Calculated properties

| crystal | space group | theory | result |
|---|---|---|---|
| ZrTiN2 | R-3m | SevenNet-l3i5 (machine-learned potential) | volume of the unit cell (hexagonal axes, 12 atoms) 131.4 Å³ |
| monoclinic YPt2Si2 | C2/m | DFT-PBEsol | unit cell volume 170.4 Å³; number of formula units Z 2; volume per atom 17.04 Å³ |